{"formula": "Mg30ZnNiO32", "sg": "P4/mmm", "xc": "r2SCAN+U", "calculated band gap [eV]": 3.95}
{"formula": "Al(NO₃)(SeO₄)·7H₂O", "sg": "P1̄, #2", "xc": "HSE06 hybrid DFT", "calculated band gap [eV]": 5.90}